Computed values

When V6CoBa7O21Cl4 [Cmcm] is calculated with r2SCAN+U, the magnetisation is 0.053 T.

When Sn8AgLa2 [P4/mmm] is calculated with r2SCAN meta-GGA, the resistivity times mean free path along worst axis is 16.3 ×10⁻¹⁶ Ω m².

We ran r2SCAN meta-GGA on GaSb4F13 [I-4] and found that its field gradient Vzz (Ga) is -1.86 ×10²¹ V/m², its field gradient's asymmetry (Ga) is 0.00, its quadrupole coupling size (Ga) is 7.68 MHz, its highest NQR line (Ga) is 3.84 MHz, its field gradient Vzz (Sb) is -36.6 ×10²¹ V/m² and its field gradient's asymmetry (Sb) is 0.11.

We ran r2SCAN meta-GGA on MoSCl [F-43m] and found that its mean Bader charge (Mo) is 1.28 e, its mean Bader charge (S) is -0.67 e and its mean Bader charge (Cl) is -0.61 e.

We ran r2SCAN meta-GGA on K2IrTe3O12 [C2/m] and found that its electron mass (at 11° from the normal to the bc plane) is 12 m_e and its electron mass (along b) is 34 m_e.

We ran r2SCAN with spin–orbit coupling on RuNiTi2Sb2 [I-42d] (remark: The undoped crystal's own electrons and holes change the coefficient by 10 μV/K or more up to 10¹⁹ per cm³ at 600 K and up to 10²⁰ at 900 K, and the second set's often at heavier doping and lower temperature too. Those values, of which some even have their sign reversed, hang on the gap, and on giving electrons and holes the same relaxation time. HSE06 gives these bands a gap of 0.75 eV) and found that its undoped Seebeck coefficient (300 K) is 17 μV/K, its undoped Seebeck coefficient (600 K) is -8 μV/K and its undoped Seebeck coefficient (900 K) is -16 μV/K.

We ran HSE06+BSE on ScLuB2O6 [R-3] (remark: doubtful) and found that its binding energy of the lowest direct exciton is 0.986 eV, its energy of the lowest bright exciton is 5.603 eV and its refractive index at 589 nm with excitons is 1.915.

When InAg4Sr5 [P4/mmm] is calculated with r2SCAN meta-GGA, the states at the Fermi level is 0.70 per eV per atom.